DFT results

trigonal Al4B4P5As3 [P3m1] / WC / unit-cell volume (Z = 1): 268.8 Å³
cubic double perovskite Sr2CrMoO6 / DFT (r2SCAN) / unit cell volume (Z = 4): 477.6 Å³ / volume per atom: 11.94 Å³
HfAg [P4/nmm] / CHGNet 0.3.0 (machine-learned potential) / conventional cell volume (Z = 2): 79.17 Å³
YTiO3 [Pm-3m] / DFT (PBE) / unit-cell volume (5 atoms): 58.69 Å³
InGa2AlN2As2 [Cm] / SevenNet-0 (machine-learned potential) (remark: doubtful: it relaxed to a cell whose proportions differ from the given one's by over 8%) / conventional cell volume: 287.2 Å³ / number of formula units Z: 2
monoclinic Ca2AuGe2 [C2/m] / DFT (r2SCAN) / conventional cell volume: 452.6 Å³ / number of formula units Z: 4 / volume per atom: 22.63 Å³
tetragonal Rh40Be19Si21 [I4/m] / DFT (r2SCAN) / unit-cell volume (Z = 2): 1856 Å³ / volume per atom: 11.60 Å³
MgGa3Ge [P4/nmm] / DFT (r2SCAN) / volume of the conventional unit cell: 188.6 Å³ / number of atoms in the cell: 10
Sr4N2HBr [R-3m] / MS1 / cell volume V (hexagonal axes): 542.1 Å³ / number of atoms in the cell: 24
α-NaVO3 / HSE06+D3 / unit cell volume (Z = 8): 534.0 Å³ / volume per atom: 13.35 Å³
triclinic C17H10ClN3O2 [P-1] / r²SCAN+rVV10 / conventional cell volume (Z = 2): 648.1 Å³
orthorhombic Sc2Ag3Ga2 [Cmmm] / MACE-MPA-0 (machine-learned potential) / volume of the unit cell: 260.1 Å³ / number of formula units Z: 2
orthorhombic Sc2GaAl [Pmma] / BEEF-vdW / volume of the conventional unit cell: 152.4 Å³ / number of formula units Z: 2
chalcopyrite MgSnAs2 [I-42d] / DFT (PBEsol) / unit cell volume (Z = 4): 441.1 Å³
monoclinic In2TeSe4 [C2/m] / r²SCAN+rVV10 / conventional cell volume: 401.4 Å³ / number of atoms in the cell: 14
monoclinic Li3Ni4Al3O10 [Pm] / r²SCAN+U / volume of the unit cell: 345.6 Å³ / number of formula units Z: 2 / volume per atom: 8.640 Å³